Calculated properties

According to r2SCAN, tetragonal C4NNb5 in No. 87 (slab: large) (remark: −1.21 eV on another face) has a DFT-r2SCAN CO adsorption energy of -0.883 eV.